formula  space group  theory  result
monoclinic FeTe2O5Br  P21/c, monoclinic  PBE0  energy of formation -1.11 eV per atom
RbLiMg3O4  Cm  GGA-PBEsol  calculated smallest direct gap 3.436 eV